compound & symmetry & case & functional & result \\
\hline
CaSeO4 & I41/a & Na on Ca's site, in equilibrium with the phases into which the crystal would decompose & r2SCAN with HSE06 band edges & ΔE$_{f}$(q = +1) with the Fermi energy at the VBM 1.24 eV; ΔE$_{f}$(q = 0) with the Fermi energy at the VBM 1.85 eV; ΔE$_{f}$(q = -1) with the Fermi energy at the VBM 3.26 eV \\
PtLa$_{2}$Si$_{3}$ & Fmmm & - & r²SCAN & λ at the reflectance dip 440 nm; reflectance R(λ$_{dip}$) 43 % \\